InGaN2 (indium gallium nitride) in P-4m2; PBEsol; volume of the conventional unit cell 53.37 Å³; number of formula units Z 1
LuCuGe in P63mc; r2SCAN+SOC; unit cell volume 105.6 Å³; number of formula units Z 2; volume per atom 17.60 Å³
ordered InSb0.5As0.5 in P-4m2; CHGNet 0.3.0 (machine-learned potential); unit cell volume (4 atoms) 131.1 Å³
chalcopyrite cadmium germanium arsenide; SCAN; unit cell volume (16 atoms) 402.6 Å³
A15 trivanadium silicide in Pm-3n; MS2; cell volume (8 atoms) 102.6 Å³
CsAlS2 in C2/c; LDA; unit cell volume (16 atoms) 448.9 Å³
ZrSeTe in P3m1; LDA; unit cell volume (Z = 1) 77.19 Å³
Fe16Al4Ge3O32 in P1; HSE06; volume of the unit cell (Z = 1) 573.6 Å³
MnAg8Cu2 in C2/m; r2SCAN; unit cell volume 354.8 Å³; number of atoms in the cell 22
FeAgO4 (iron silver oxide) in I41/a; r2SCAN; unit cell volume (24 atoms) 277.9 Å³
SrTaN2 in R-3m; r2SCAN; unit-cell volume (hexagonal axes) 158.0 Å³; number of formula units Z 3
GaTi3N2 (gallium titanium nitride) in P63/mmc; r2SCAN; unit cell volume 141.0 Å³; number of formula units Z 2